DFT results

Compound & Symmetry & Case & Method & Remark & Substitution energy E_sub [eV] \\
\hline
Y₈GaSe₄S₃ & R3̄m & Cl_Se defect (site 2 of 2), sublattice concentration 1/8 & PET-MAD-S 1.6 (machine-learned potential) & - & 0.89 \\
V₁₂AuSi₃ (vanadium gold silicide) & Pmmm & Fe_V defect (site 4 of 5), sublattice concentration 1/24 & r2SCAN & - & 0.57 \\
ScPt₆Zn intermetallic & P4/mmm & Hg_Zn defect, sublattice concentration 1/4 & HSE06 & - & 1.61 \\
SrAl₂P₂ (strontium aluminum phosphide) & P6₃/mmc & Si_Al defect, sublattice concentration 1/12 & HSE06 & doubtful: it includes the strain energy of another functional's geometry & 1.55 \\
La2Ni4GeP3 & P-4m2 & Sb substituting for Ge, 1 in 4 & HSE06 & - & 0.74 \\
Ti₄AuC₂As & P6̄m2 & Ag_Au defect, sublattice concentration 1/4 & LDA & doubtful: it includes the strain energy of another functional's geometry & 0.75 \\
cadmium oxide & Fm3̄m & As_O defect, sublattice concentration 1/16 & PBEsol & - & 4.30 \\
Ga3AlAs2Sb2 & C2 & Pb substituting for Ga (site 2 of 2), 1 in 12 & r2SCAN & doubtful & 1.48 \\
ilmenite-type calcium stannate & - & Ag_Ca defect, sublattice concentration 1/8 & AM05 & doubtful: it includes the strain energy of another functional's geometry & 7.05 \\
Ba₂CdH₆ (barium cadmium hydride) & I4/mmm & In_Cd defect, sublattice concentration 1/5 & r2SCAN+SOC & - & 1.09 \\
AgCuIn4 & Fmmm & Li substituting for Cu, 1 in 4 & vdW-DF & doubtful: it includes the strain energy of another functional's geometry & -0.78 \\
Ga₇P₆As & R3 & Si_Ga defect (site 3 of 3), sublattice concentration 1/14 & HSE06 & doubtful: it includes the strain energy of another functional's geometry & 1.88 \\
Th3P4-type La₃Se₄ & - & Zr_La defect, sublattice concentration 1/12 & LDA & - & 2.21 \\
Ag₄In₅ intermetallic & C2/m & Ga_In defect (10-fold site), sublattice concentration 1/15 & HSE06 & doubtful: it includes the strain energy of another functional's geometry & 0.02 \\
Ti₃RuCoCu intermetallic & P4mm & vanadium-for-Ti substitution (next to 4 Co, 4 Ru and 6 Ti), sublattice concentration 1/12 & PBEsol & - & 0.96 \\
La₂AgZn₄Ge₃ (lanthanum silver zinc germanide) & C222 & Sn_Ge defect (4-fold site), sublattice concentration 1/9 & optB88-vdW & doubtful: it includes the strain energy of another functional's geometry & 0.08 \\
zinc peroxide & Pa3̄ & Pb_Zn defect, sublattice concentration 1/16 & optPBE-vdW & - & 1.62 \\
MnNiF6 & R-3 & Sn substituting for Mn, 1 in 4 & r2SCAN & - & 0.02 \\
Mg2VO4 & Fd-3m & Fe substituting for V, 1 in 4 & r2SCAN & - & 2.31 \\
wurtzite-stannite copper cadmium germanium sulfide & Pmn2₁ & Hg_Cd defect, sublattice concentration 1/4 & HSE06 & doubtful: it includes the strain energy of another functional's geometry & 1.07 \\
Pd₃Ag intermetallic & Cmmm & Cd_Pd defect (next to 4 Ag and 8 Pd), sublattice concentration 1/27 & LDA & doubtful: it includes the strain energy of another functional's geometry & -1.11 \\
Al₃N₂P & Cm & Ge_Al defect (site 5 of 6), sublattice concentration 1/36 & MACE-MPA-0 (machine-learned potential) & - & 2.11 \\
Pb₈SSe₃Te₄ & R3̄m & Cl_Se defect, sublattice concentration 1/6 & PBEsol & - & -0.22 \\
MgZr₄InC₂ (magnesium zirconium indium carbide) & P6̄m2 & Sn_In defect, sublattice concentration 1/4 & LDA & doubtful: it includes the strain energy of another functional's geometry & -0.51 \\
calcium titanate-type magnesium aluminate & - & Se_O defect (next to 2 Al and 2 Mg), sublattice concentration 1/40 & PBEsol & - & 7.74 \\
beta-magnesium molybdate & - & Na_Mg defect (site 1 of 2), sublattice concentration 1/8 & r2SCAN+rVV10 & - & 4.60 \\
Ni₃Cu intermetallic & Pmm2 & Au_Ni defect (site 1 of 3), sublattice concentration 1/24 & r2SCAN & - & 0.36 \\
ordered RhGa₀.₂₅Al₀.₇₅ & P4/mmm & Au_Rh defect, sublattice concentration 1/16 & PBEsol & - & 2.15 \\
BaCuSi2P3 & P21/m & Sr substituting for Ba, 1 in 6 & HSE06 & doubtful: it includes the strain energy of another functional's geometry & 0.47 \\
CaCu5-type YbNi₅ & - & Pt_Ni defect (8-fold site), sublattice concentration 1/30 & PBEsol & - & -0.72 \\
Mg₂LaZn₃ intermetallic & P6/mmm & Cu_Mg defect, sublattice concentration 1/12 & r2SCAN & - & -0.09 \\
ytterbium oxybromide & P4/nmm & Cl_Br defect, sublattice concentration 1/8 & r2SCAN & doubtful: it includes the strain energy of another functional's geometry & -0.29 \\